compound	space group	functional	remark	result
triclinic K$_4$H$_5$AsO$_{16}$S$_3$	#2	r2SCAN	-	unit cell volume (Z = 2) 790.0 Å³
trigonal IrBaGeO$_6$	#149	LDA	not the ground state; doubtful	unit cell volume 125.2 Å³; number of formula units Z 1
rhombohedral PtMgS$_3$	#148	r2SCAN+rVV10	-	unit cell volume (hexagonal axes) 556.2 Å³; number of atoms in the cell 30
orthorhombic Ga$_3$Al$_2$N$_3$O$_3$	#25	PBEsol	-	unit cell volume (11 atoms) 131.2 Å³; volume per atom 11.93 Å³
monoclinic Ga$_6$PAs$_5$	#8	r2SCAN	-	unit cell volume (Z = 2) 535.0 Å³
tetragonal CuPd$_2$Al	#123	LDA	-	unit cell volume (Z = 1) 52.06 Å³; volume per atom 13.02 Å³
tetragonal NbZrGe$_2$Sb$_2$	#99	PET-OMat-S (machine-learned potential)	-	unit cell volume (6 atoms) 122.4 Å³
Na2UF6	Immm	PBEsol	-	unit cell volume (18 atoms) 251.1 Å³
cubic CuLiTe	#216	HSE06	-	unit cell volume (Z = 4) 244.6 Å³
cubic Nb	#229	PBEsol, at 300 K with vibrations, on the crystal relaxed again in that	-	unit cell volume 35.26 Å³; number of atoms in the cell 2
rhombohedral InScO$_2$	#160	r2SCAN+rVV10	-	unit cell volume (hexagonal axes) 177.6 Å³; number of formula units Z 3
orthorhombic InAl$_3$Mo$_2$Sc	#42	MACE-MPA-0 (machine-learned potential)	-	unit cell volume (28 atoms) 493.2 Å³
Ag4LiI5	R-3m	PBEsol	-	unit cell volume (hexagonal axes, Z = 3) 800.1 Å³
trigonal AlFe$_2$	#164	r2SCAN+rVV10	-	unit cell volume (6 atoms) 73.08 Å³
BaAg2GaAl	Imm2	r2SCAN	-	unit cell volume (10 atoms) 236.3 Å³
LuInC3N6	R3c	r2SCAN+SOC	-	unit cell volume (hexagonal axes, 66 atoms) 967.0 Å³
TaMnGaC	P-3m1	r2SCAN	-	unit cell volume (Z = 2) 102.9 Å³
rhombohedral IrScSr$_4$Sb$_2$O$_{12}$	#148	r2SCAN	-	unit cell volume (hexagonal axes) 772.2 Å³; number of atoms in the cell 60
hexagonal Zr$_2$CAs	#194	SevenNet-l3i5 (machine-learned potential)	-	unit cell volume 132.2 Å³; number of atoms in the cell 8
orthorhombic BAs	#42	rVV10	-	unit cell volume (Z = 4) 155.4 Å³
tetragonal Li$_2$Cs$_2$BrCl$_3$	#115	PBEsol	-	unit cell volume 230.5 Å³; number of formula units Z 1
trigonal AlRu	#156	PET-OMAD-S (machine-learned potential)	-	unit cell volume (Z = 2) 56.42 Å³
BaHF	P4/nmm	r2SCAN+rVV10	-	unit cell volume 103.0 Å³; number of atoms in the cell 6
monoclinic Ru$_2$Y$_3$Si$_4$	#12	r2SCAN	-	unit cell volume 337.9 Å³; number of atoms in the cell 18